Simulation summary

Na3Sr2CaSb2Bi [Amm2], (010) surface, 7.0 Å film / HISS (remark: doubtful: it includes the strain energy of another functional's geometry) / surface energy: 0.67 J m-2
thallium cobalt trichloride (TlCoCl3) [P6_3/mmc, No. 194], AFM ↑↓↑↓ / MS-B86bl / maximum spin magnetic moment on a single atom: 2.563 μB / ΔE with respect to the parallel-spin start: -54.08 meV per Co atom
MgIrGe [P4/nmm, No. 129] / r2SCAN / CIELAB lightness L*: 74 / CIE a*: 0.00 / b* value: 7 / C*ab: 7
FeCoPd6 [P4/mmm, No. 123], under 10 GPa pressure / PBEsol+DMFT / maximum dynamically screened moment of a d shell in the paramagnetic state: 2.961 μB / max. instantaneous d moment: 3.083 μB